Formula, Symmetry, Case, Theory, Remark, Result, measured
Cu2Pt, C2/m, -, r2SCAN, -, ΔE_hull 17 meV per atom; cohesive energy per atom 4.64 eV/atom; total DOS at the Fermi energy 0.42 per eV per atom; unrenormalized Sommerfeld coefficient γ0 2.97 mJ/(mol K²); ρ 13.87 g/cm^3; formation energy E_f calculated with spin–orbit coupling (SOC) -0.140 eV/atom, -
CoFeZr4, I422, -, PBEsol+DMFT, -, γ 16.332 mJ/(mol K²), -
Mg2YAs2, P-3m1, -, PBEsol, -, minimum optical phonon frequency ω_min at the Γ point (imaginary modes negative) 126.9 cm-1; average linear thermal expansion coefficient at room temperature 12.84 ppm/°C; average Grüneisen parameter at room temperature 1.493; constant-pressure heat capacity at room temperature 119.30 J/(mol K); S_298.15 162.75 J/(mol K), -
Ba3CaIr2O9, P-3m1, -, r2SCAN, -, "constant-volume heat capacity (Cv, 50 K) 70 J/(mol K); constant-volume heat capacity (Cv, 100 K) 156 J/(mol K); constant-volume heat capacity (Cv, 200 K) 258 J/(mol K); constant-volume heat capacity (Cv, 298 K) 308 J/(mol K); constant-volume heat capacity (Cv, 600 K) 354 J/(mol K); constant-volume heat capacity (Cv, 1000 K) 366 J/(mol K)", -
BiNi, P6_3/mmc, -, "a learned potential, quasi-harmonic to first order, at constant pressure, on a structure that the potential relaxed and DFT didn't", -, heat capacity at constant pressure at 300 K by a learned potential 49.6 J/(mol K), -
AgCaCu2Ni2, Imm2, -, PBEsol+DMFT, -, γ 16.278 mJ/(mol K²), -
stibioclaudetite (AsO3Sb), -, -, r2SCAN+rVV10, -, vibrational entropy at 50 K 15.0 J/(mol K); vibrational entropy at 100 K 40.0 J/(mol K); vibrational entropy at 200 K 84.0 J/(mol K); vibrational entropy at 298 K 119.5 J/(mol K); vibrational entropy at 600 K 195.0 J/(mol K); vibrational entropy at 1000 K 255.5 J/(mol K), -
CrMn2Ni, Fm-3m, "biaxial ε∥ = +2.4%, (001) plane", PBEsol+DMFT, -, γ 61.72 mJ/(mol K²), -
MgYPt2, Fm-3m, -, r2SCAN, -, minimum optical phonon frequency ω_min at the Γ point (imaginary modes negative) 68.09 cm-1; average linear thermal expansion coefficient at room temperature 14.80 ppm/°C; average Grüneisen parameter at room temperature 2.452; constant-pressure heat capacity at room temperature 100.20 J/(mol K); S_298.15 174.68 J/(mol K), -
O2Rh, Pa-3, -, PBEsol+DMFT, -, γ 10.557 mJ/(mol K²), -
Fe6Mn3Ni2Pd, P4/mmm, -, PBEsol+DMFT, -, γ 144.5 mJ/(mol K²), -
BaIn2P2, R-3m, -, PBEsol, -, S_298.15 182.20 J/(mol K), -
Sc2PtAu, Amm2, -, r2SCAN, -, ΔE_hull 17 meV per atom; cohesive energy per atom 5.36 eV/atom; total DOS at the Fermi energy 0.58 per eV per atom; unrenormalized Sommerfeld coefficient γ0 5.48 mJ/(mol K²); ρ 10.4 g/cm^3; formation energy E_f calculated with spin–orbit coupling (SOC) -1.089 eV/atom, -
Cu8Fe, I4/mmm, -, r2SCAN, -, ΔE_hull 78 meV per atom; cohesive energy per atom 3.90 eV/atom; total DOS at the Fermi energy 0.43 per eV per atom; unrenormalized Sommerfeld coefficient γ0 9.09 mJ/(mol K²); ρ 8.98 g/cm^3, -
AuGe2Pd, P-3m1, -, r2SCAN, -, ΔE_hull 93 meV per atom; cohesive energy per atom 3.94 eV/atom; total DOS at the Fermi energy 0.29 per eV per atom; unrenormalized Sommerfeld coefficient γ0 2.76 mJ/(mol K²); ρ 10.32 g/cm^3; formation energy E_f calculated with spin–orbit coupling (SOC) -0.125 eV/atom, -
PdSiZr, Pnma, -, PBEsol, -, minimum optical phonon frequency ω_min at the Γ point (imaginary modes negative) 110.0 cm-1; average linear thermal expansion coefficient at room temperature 7.866 ppm/°C; average Grüneisen parameter at room temperature 1.795; constant-pressure heat capacity at room temperature 68.40 J/(mol K); S_298.15 82.26 J/(mol K), -
CsEr6CI12, R-3, -, r2SCAN+rVV10, -, vibrational entropy at 50 K 210 J/(mol K); vibrational entropy at 100 K 460 J/(mol K); vibrational entropy at 200 K 772 J/(mol K); vibrational entropy at 298 K 964 J/(mol K); vibrational entropy at 600 K 1308 J/(mol K); vibrational entropy at 1000 K 1562 J/(mol K), -
NSnTi2, P6_3/mmc, -, PBEsol+DMFT, -, γ 8.744 mJ/(mol K²), -
Cu4Ni3Ru, Cmm2, +2.25% [010]/[100] shear strain, PBEsol+DMFT, -, γ 43.592 mJ/(mol K²), -
Na4O4Si, P-1, -, r2SCAN, -, vibrational entropy at 50 K 9.0 J/(mol K); vibrational entropy at 100 K 43.2 J/(mol K); vibrational entropy at 200 K 121.5 J/(mol K); vibrational entropy at 298 K 184.5 J/(mol K); vibrational entropy at 600 K 319.5 J/(mol K); vibrational entropy at 1000 K 428.4 J/(mol K), standard entropy 46.8 cal/(mol K) (298 K)
CoGaIr2, Fm-3m, -, r2SCAN, -, ΔE_hull 33 meV per atom; cohesive energy per atom 5.64 eV/atom; total DOS at the Fermi energy 1.08 per eV per atom; unrenormalized Sommerfeld coefficient γ0 10.16 mJ/(mol K²); ρ 15.98 g/cm^3; formation energy E_f calculated with spin–orbit coupling (SOC) -0.168 eV/atom, -
AgMnO3, Cmmm, -, r2SCAN+U, -, ΔE_hull 44 meV per atom; total DOS at the Fermi energy 0.28 per eV per atom; unrenormalized Sommerfeld coefficient γ0 3.35 mJ/(mol K²); ρ 6.45 g/cm^3, -
Au2CaO4, I4_1/a, -, r2SCAN, -, "constant-volume heat capacity (Cv, 50 K) 25.9 J/(mol K); constant-volume heat capacity (Cv, 100 K) 61.6 J/(mol K); constant-volume heat capacity (Cv, 200 K) 109.9 J/(mol K); constant-volume heat capacity (Cv, 298 K) 135.8 J/(mol K); constant-volume heat capacity (Cv, 600 K) 163.1 J/(mol K); constant-volume heat capacity (Cv, 1000 K) 170.1 J/(mol K)", -
Pr4O4Se3, Amm2, -, r2SCAN, -, "constant-volume heat capacity (Cv, 50 K) 70 J/(mol K); constant-volume heat capacity (Cv, 100 K) 143 J/(mol K); constant-volume heat capacity (Cv, 200 K) 214 J/(mol K); constant-volume heat capacity (Cv, 298 K) 242 J/(mol K); constant-volume heat capacity (Cv, 600 K) 265 J/(mol K); constant-volume heat capacity (Cv, 1000 K) 271 J/(mol K)", -
K2MoRbSe4, I-42m, -, PBEsol+DMFT, -, γ 26.184 mJ/(mol K²), -
LaNiGe, P-6m2, -, PBEsol+DMFT, "doubtful: the k-mesh, or the interpolation on it, may be too coarse", γ 6.537 mJ/(mol K²), -
CsLaS2, R-3m, -, r2SCAN+rVV10, -, "constant-volume heat capacity (Cv, 50 K) 39.6 J/(mol K); constant-volume heat capacity (Cv, 100 K) 70.4 J/(mol K); constant-volume heat capacity (Cv, 200 K) 90.4 J/(mol K); constant-volume heat capacity (Cv, 298 K) 95.2 J/(mol K); constant-volume heat capacity (Cv, 600 K) 98.8 J/(mol K); constant-volume heat capacity (Cv, 1000 K) 99.2 J/(mol K)", -
NbW3, Immm, -, PBEsol+DMFT, -, γ 3.548 mJ/(mol K²), -
Bi4LaPd15, P4/mmm, -, r2SCAN, -, ΔE_hull 33 meV per atom; cohesive energy per atom 4.06 eV/atom; total DOS at the Fermi energy 0.53 per eV per atom; unrenormalized Sommerfeld coefficient γ0 25.2 mJ/(mol K²); ρ 12.19 g/cm^3; formation energy E_f calculated with spin–orbit coupling (SOC) -0.286 eV/atom, -
As5Pd6Sr2, I4/mmm, -, r2SCAN, -, ΔE_hull 33 meV per atom; cohesive energy per atom 3.99 eV/atom; total DOS at the Fermi energy 0.48 per eV per atom; unrenormalized Sommerfeld coefficient γ0 14.6 mJ/(mol K²); ρ 7.93 g/cm^3, -
Mg5NiO6, C2/m, -, r2SCAN+U, -, vibrational entropy at 50 K 2 J/(mol K); vibrational entropy at 100 K 19 J/(mol K); vibrational entropy at 200 K 92 J/(mol K); vibrational entropy at 298 K 170 J/(mol K); vibrational entropy at 600 K 348 J/(mol K); vibrational entropy at 1000 K 493 J/(mol K), -
HgCd2Te3, Cmc21, -, r2SCAN+rVV10, -, "constant-volume heat capacity (Cv, 50 K) 84.0 J/(mol K); constant-volume heat capacity (Cv, 100 K) 124.8 J/(mol K); constant-volume heat capacity (Cv, 200 K) 142.8 J/(mol K); constant-volume heat capacity (Cv, 298 K) 146.4 J/(mol K); constant-volume heat capacity (Cv, 600 K) 148.8 J/(mol K); constant-volume heat capacity (Cv, 1000 K) 149.4 J/(mol K)", -